Calculated properties

According to DFT (r2SCAN), intermetallic LaMg₁₁Rh (#12) has a ρλ along the worst axis of 20.1 ×10⁻¹⁶ Ω m².

At the DFT (r2SCAN) level, V₂Si (vanadium silicide) (#62) shows a ρλ along the worst axis of 23.0 ×10⁻¹⁶ Ω m².

At the DFT (r2SCAN) level, Ca2Au3Zn (Pmm2) shows a ρλ along the worst axis of 18.6 ×10⁻¹⁶ Ω m².

According to DFT (r2SCAN), NaCaPt2P2 (Pmc21) has a ρλ along the worst axis of 35.9 ×10⁻¹⁶ Ω m².

According to DFT (r2SCAN), intermetallic Tm₃Ir (#62) has a ρλ along the worst axis of 31.4 ×10⁻¹⁶ Ω m².

At the DFT (r2SCAN) level, CuAgZn4 (P4/mmm) shows a ρλ along the worst axis of 10.8 ×10⁻¹⁶ Ω m².

According to DFT (r2SCAN), Ca₃Zn₂Ge₃ (calcium zinc germanide) (#63) has a ρλ along the worst axis of 256 ×10⁻¹⁶ Ω m².

According to DFT (r2SCAN), intermetallic Hf₃Fe₈Al (#160) has a ρλ along the worst axis of 25.7 ×10⁻¹⁶ Ω m² and a transport spin polarization Pt of 37 %.